YOF (yttrium oxyfluoride) in #62, N substitutional on O (N_O) by DD-RSH-CAM → transition level above valence band (+3/+2) 2.83 eV, transition level below conduction band (+3/+2) 5.68 eV, transition level above valence band (0/-1) 3.81 eV, transition level below conduction band (0/-1) 4.70 eV
CdZnTe₂ in #115, vanadium substitutional on Zn by r2SCAN+rVV10 with HSE06 band edges → zero phonon line (electron capture at charge +1) 1.07 eV, relaxation energy (electron capture at charge +1) 0.26 eV, mean phonon energy (electron capture at charge +1) 15 meV, lower bound on the Huang Rhys factor (electron capture at charge +1) 17.7, classical barrier to nonradiative capture (electron capture at charge +1) 0.62 eV, emission peak if radiative (electron capture at charge +1) 0.81 eV
V₆Mo in #148, under biaxial strain of -3% in the (0001) plane by r²SCAN (remark: doubtful: two programs disagree under PBEsol) → mean in-plane stress, positive in tension -3.834 GPa
YCo3Ga2 in Cmmm by r²SCAN → nearest neighbours (Co–Ga) 2.42 Å, nearest neighbours (Y–Ga) 2.96 Å
SrAu₂Zn in #62 by r²SCAN → states at the Fermi level per eV per atom of its element (Sr 4d) 0.55, states at the Fermi level per eV per atom of its element (Au 5d) 0.051, states at the Fermi level per eV per atom of its element (Zn 3d) 0.007
Y₂IrAu in #225 by r²SCAN → bulk modulus 116 GPa
WMo₃Se₂S₆ in #187, missing S atom (v_S), 2g position, fractional coordinates 0, 0, 0.31, growth environment where the defect forms most readily by r2SCAN+rVV10 with HSE06 band edges → formation energy with Fermi level in mid gap 1.80 eV
kalsilite (KAlSiO4) in P63 by r²SCAN → strongest infrared line 986 cm-1, strongest infrared line's intensity 1810 km/mol, total infrared intensity 4363 km/mol, highest polar longitudinal frequency 1129 cm-1
BaAg₂ in #141 by r²SCAN → field gradient Vzz (Ba) 2.58 ×10²¹ V/m², field gradient's asymmetry (Ba) 0.00, quadrupole coupling size (Ba) 14.7 MHz, highest NQR line (Ba) 7.35 MHz, field gradient Vzz (Ag) 9.73 ×10²¹ V/m², field gradient's asymmetry (Ag) 0.37
laurionite-type barium hydroxide iodide by r2SCAN shifted to the HSE06 gap + spin-orbit coupling → onset of direct absorption at 1 per μm 5.10 eV, theoretical onset above band gap 0.11 eV, onset of direct absorption at 10 per μm 5.51 eV, direct absorption at 589 nm 0.00 per μm, efficiency of an ideal solar cell 0.5 μm thick by direct absorption 0.0 %
Ba₂YInSe₅ in #36 by r2SCAN+rVV10 → elastic constant (C44) 20.2 GPa, elastic constant (C55) 33.8 GPa, elastic constant (C66) 25.7 GPa
ZrNbAl in #139 by r²SCAN → field gradient Vzz (Zr) -3.62 ×10²¹ V/m², field gradient's asymmetry (Zr) 0.00, quadrupole coupling size (Zr) 15.4 MHz, highest NQR line (Zr) 4.62 MHz, field gradient Vzz (Nb) 9.86 ×10²¹ V/m², field gradient's asymmetry (Nb) 0.99